Calculated properties

Formula  Symmetry  Case  Functional  Remark  Result
AlNbO4 (aluminum niobate)  I41md, tetragonal  (110) surface plane, 9.1 Å film  DFT-PBEsol  -  surface electron affinity 5.20 eV
GeTe2 (germanium ditelluride)  I-42d, tetragonal  (001) surface plane, top layer Ge, then 2 Te, from the bulk band edges  DFT-HSE06  -  surface electron affinity 4.68 eV
Sr2CaSnTe4(111) surface  P2/m, monoclinic  top layer Sr2CaSnTe4, then Sr2CaSnTe4, from the bulk band edges  DFT-HSE06  -  surface electron affinity 2.34 eV
Zn3Mo2O9(100) surface  P21/m, monoclinic  top layer O, then Mo, from the bulk band edges  DFT-r2SCAN  -  surface electron affinity 4.51 eV
KNa2FeO3(110) surface  Pnma, orthorhombic  top layer KFeO, then Na4O4, from the bulk band edges  DFT-HSE06  -  surface electron affinity 0.38 eV
SrFe2OS2(011) surface  Pmmn, orthorhombic  top layer FeS2, then Sr, from the bulk band edges  DFT-r2SCAN  -  surface electron affinity 3.51 eV
ReSeTe  -  2D form  DFT-r2SCAN  -  electron affinity 3.84 eV
Mg3NiO4(310) surface  Pm-3m, cubic  top layer MgNiO2, then Mg2O2, from the bulk band edges  DFT-HSE06  -  surface electron affinity 0.99 eV
AuInTe2  -  neutral antisite Te on the In sublattice (TeIn) in a sheet, 32-atom cell  r2SCAN+D3(BJ)  -  electron affinity 4.33 eV
SbAs3Te6(001) surface  P21/m, monoclinic  top layer Te, then As, from the bulk band edges  DFT-HSE06  -  surface electron affinity 4.27 eV
Cs2ThI6  -  (111)-cut slab, about 14 Å thick (on the ordered crystal's own axes)  DFT-HSE06  -  electron affinity 2.46 eV
Cu2GeO3  Cc  (010) surface, 15.9 Å film  WC  doubtful: the cells may differ in a second way, such as a distortion that only some of them made, so their differences needn't come from the stated change  surface electron affinity 5.11 eV
SnNb(PO4)3(11-20) surface  R3c, rhombohedral  top layer 4 O, then P and 2 P, from the bulk band edges  DFT-HSE06  -  surface electron affinity 7.10 eV
BaY2NiO5(011) surface  Immm, orthorhombic  top layer half a layer of Ba, then O, from the bulk band edges  r2SCAN+U  -  surface electron affinity 0.29 eV
AcFBrI  -  neutral Ac-site vacancy (VAc) in a sheet, 36-atom cell  HISS  doubtful  electron affinity 5.58 eV
B-type aluminum metaphosphate(100) surface  P21/c, monoclinic  top layer 2 O, then Al, from the bulk band edges  DFT-HSE06  -  surface electron affinity 1.28 eV
Sn3ZnO4  Amm2, orthorhombic  2D form, 2 layers  BEEF-vdW  doubtful  surface electron affinity 3.12 eV
Cu2HgGeS3Te(010) surface  Cm, monoclinic  7.9 Å film  DFT-PBEsol  -  surface electron affinity 4.11 eV
InGeSe(0001) surface  R-3m, rhombohedral  top layer Se, then In, from the bulk band edges  DFT-HSE06  -  surface electron affinity 4.65 eV
orthorhombic yttrium chromite(121) surface  -  top layer O, then 3 O, from the bulk band edges  r2SCAN+U  -  surface electron affinity 2.85 eV
AgTaO(SeO3)2(100) surface  Cmcm, orthorhombic  top layer Se, then O, from the bulk band edges  DFT-HSE06  -  surface electron affinity 2.16 eV
Mg3Te2Se  Cc  (010) surface, ending in MgTeSe over Mg, from the bulk band edges  r2SCAN+rVV10  -  surface electron affinity 3.22 eV
Bi5Nb3O15  Pnc2  (100) surface, ending in half a plane of Bi over O, from the bulk band edges  r2SCAN+rVV10  -  surface electron affinity 3.82 eV
CdO (cadmium oxide)  P63/m, hexagonal  (0001) surface plane, 7.4 Å film  PBEsol+D3(BJ)  -  surface electron affinity 4.75 eV